Computed values

r2SCAN meta-GGA predicts that Sc3ZnAl3Ge2 (space group P-62m) has a resistivity–mean free path product along the worst axis of 22.0 ×10⁻¹⁶ Ω m².
r2SCAN with HSE06 band edges predicts that the point defect In(Ta) in B-Ta₂O₅ (remark: further charges may be stable) has a N_unpaired (q = 0) of 0.00, a N_unpaired (q = -1) of 1 and a N_unpaired (q = -2) of 0.00.
optPBE-vdW gives tetragonal InAu₈ (space group No. 139) (remark: doubtful) an electronic density of states near the Fermi level (within about 0.2 eV) of 0.331 states/eV per atom.
r2SCAN meta-GGA gives the neutral point defect v(C) in orthorhombic Y₂B₃C₂ (space group No. 65) (C-rich growth conditions) a formation enthalpy of 2.2 eV.
HSE06 hybrid DFT gives Ag16PbBe8Ge7O32 (space group I-4) a calculated band gap including spin-orbit coupling of 1.70 eV, a ρ of 6.51 g/cm3 and a decomposition energy (negative if stable) of 44 meV/atom.
r2SCAN+rVV10 predicts that monoclinic CuSeO₃ (space group No. 14) (calculated at 300 K) has a κL,a of 4.3 W/(m K), a lattice thermal conductivity along the b axis of 4.4 W/(m K) and a lattice thermal conductivity κl in the c direction of 6.5 W/(m K).
SOGGA predicts that rhombohedral Al₅In₂As₄Sb₃ (space group No. 160) has a formation enthalpy of -0.1 eV atom⁻¹.
r2SCAN meta-GGA predicts that tetragonal AlZnCo₂ (space group No. 123) has a real permittivity ε′ at 633 nm of 0.04 and an imaginary part of the dielectric function at 633 nm of 21.
r2SCAN meta-GGA predicts that LiSrTlSn (space group R3m) has a density of states at the Fermi level with spin-orbit coupling of 0.22 per eV per atom.
r2SCAN meta-GGA gives tetragonal NpO₃ (space group No. 140) an E above hull of 0.0 meV/atom, a crystal binding energy relative to isolated atoms of 6.19 eV atom⁻¹, a ρ of 6.60 g/cm3 and a formation energy E_f calculated with spin–orbit coupling (SOC) of -3.020 eV atom⁻¹.
r2SCAN+U gives trigonal RuPtCoO₆ (space group No. 163) (calculated at 300 K) (remark: metallic, and in good metals electrons carry most of the heat; the lattice part leaves out scattering by electrons, so may be too high) an a-axis lattice thermal conductivity of a single 100 nm grain of 7.0 W/(m K), a lattice thermal conductivity κL of an individual 100 nm crystallite along the b axis of 7.0 W/(m K) and a lattice contribution to the thermal conductivity along c within one grain of size 100 nm of 4.3 W/(m K).
r2SCAN meta-GGA predicts that hexagonal Mn₂Te₃ (space group No. 193) has a N(EF) of 0.31 per eV per atom.